Compound & Space group & Method & Volume of the unit cell (56 atoms) [Å³] \\
\hline
Sr$_{4}$SnSiO$_{8}$ & F222, #22 & GGA-PBEsol & 912.1 \\